DFT results

Compound  Symmetry  Method  Result
D023 Al₃Zr  I4/mmm  EAM (force field)  conventional cell volume (Z = 4) 295.6 Å³
C  Fd-3m  LDA  conventional cell volume (8 atoms) 44.14 Å³